Computed values

| Compound | Space group | Method | Result |
|---|---|---|---|
| Sb4PO4Cl | C2/m | DFT-LDA | conventional cell volume (20 atoms) 334.0 Å³; volume per atom 16.70 Å³ |
| Ag2O3 | Fdd2 | r²SCAN+D4+SOC | conventional cell volume 492.3 Å³; number of formula units Z 8 |